{"formula": "ScHf3Te8", "sg": "R-3m", "xc": "r2SCAN+rVV10", "average partial charge on scandium by Bader partitioning [e]": 1.65, "average partial charge on hafnium by Bader partitioning [e]": 1.81, "average partial charge on tellurium by Bader partitioning [e]": -0.88}
{"formula": "otavite (cadmium(II) carbonate)", "xc": "r²SCAN", "average partial charge on cadmium by Bader partitioning [e]": 1.45, "average partial charge on carbon by Bader partitioning [e]": 2.37, "average partial charge on oxygen by Bader partitioning [e]": -1.27}
{"formula": "BaGa2Pt3", "sg": "P6/mmm", "xc": "r²SCAN", "average partial charge on barium by Bader partitioning [e]": 1.32, "average partial charge on platinum by Bader partitioning [e]": -0.84, "average partial charge on gallium by Bader partitioning [e]": 0.59}
{"formula": "Li2La2Rh4B", "sg": "I4/mmm", "xc": "r²SCAN", "average partial charge on lithium by Bader partitioning [e]": 0.84, "average partial charge on lanthanum by Bader partitioning [e]": 1.30, "average partial charge on rhodium by Bader partitioning [e]": -1.04, "average partial charge on boron by Bader partitioning [e]": -0.12}
{"formula": "Bi3LaY2", "sg": "P-3m1", "xc": "r2SCAN+rVV10", "average partial charge on lanthanum by Bader partitioning [e]": 1.54, "average partial charge on yttrium by Bader partitioning [e]": 1.71, "average partial charge on bismuth by Bader partitioning [e]": -1.65}
{"formula": "Cl6Na2PbV", "sg": "R3", "xc": "r2SCAN+U+rVV10", "average partial charge on sodium by Bader partitioning [e]": 0.88, "average partial charge on lead by Bader partitioning [e]": 1.33, "average partial charge on vanadium by Bader partitioning [e]": 1.46, "average partial charge on chlorine by Bader partitioning [e]": -0.76}
{"formula": "C26H30N4O9", "sg": "C2", "xc": "r2SCAN+rVV10", "average partial charge on carbon by Bader partitioning [e]": 0.25, "average partial charge on hydrogen by Bader partitioning [e]": 0.10, "average partial charge on oxygen by Bader partitioning [e]": -0.85, "average partial charge on nitrogen by Bader partitioning [e]": -0.45}
{"formula": "O7STe2", "sg": "Pmn21", "xc": "r2SCAN+rVV10", "average partial charge on tellurium by Bader partitioning [e]": 2.53, "average partial charge on sulfur by Bader partitioning [e]": 4.04, "average partial charge on oxygen by Bader partitioning [e]": -1.30}
{"formula": "PtTi", "sg": "P21/m", "xc": "r²SCAN", "average partial charge on titanium by Bader partitioning [e]": 1.48, "average partial charge on platinum by Bader partitioning [e]": -1.48}
{"formula": "CaO9Sr2Ti3", "sg": "Fmm2", "xc": "r²SCAN", "average partial charge on strontium by Bader partitioning [e]": 1.62, "average partial charge on calcium by Bader partitioning [e]": 1.63, "average partial charge on titanium by Bader partitioning [e]": 2.34, "average partial charge on oxygen by Bader partitioning [e]": -1.32}
{"formula": "MgSi", "sg": "Pnma", "xc": "r²SCAN", "average partial charge on magnesium by Bader partitioning [e]": 1.58, "average partial charge on silicon by Bader partitioning [e]": -1.58}
{"formula": "TlSi3BO8", "sg": "P-1", "xc": "r²SCAN", "average partial charge on thallium by Bader partitioning [e]": 0.85, "average partial charge on silicon by Bader partitioning [e]": 3.35, "average partial charge on boron by Bader partitioning [e]": 2.47, "average partial charge on oxygen by Bader partitioning [e]": -1.67}
{"formula": "H8Mg3Na2", "sg": "C2/m", "xc": "r²SCAN", "average partial charge on sodium by Bader partitioning [e]": 0.86, "average partial charge on magnesium by Bader partitioning [e]": 1.67, "average partial charge on hydrogen by Bader partitioning [e]": -0.84}
{"formula": "AlNiPdPt", "sg": "I-4m2", "xc": "r²SCAN", "average partial charge on nickel by Bader partitioning [e]": 0.24, "average partial charge on palladium by Bader partitioning [e]": -0.77, "average partial charge on platinum by Bader partitioning [e]": -1.55, "average partial charge on aluminum by Bader partitioning [e]": 2.07}
{"formula": "Nb4NiRh4", "sg": "I4/mmm", "xc": "r²SCAN", "average partial charge on niobium by Bader partitioning [e]": 0.93, "average partial charge on nickel by Bader partitioning [e]": -0.24, "average partial charge on rhodium by Bader partitioning [e]": -0.87}
{"formula": "Fr2PtPo2", "sg": "Immm", "xc": "r2SCAN+rVV10", "average partial charge on francium by Bader partitioning [e]": 0.72, "average partial charge on platinum by Bader partitioning [e]": -0.61, "average partial charge on polonium by Bader partitioning [e]": -0.42}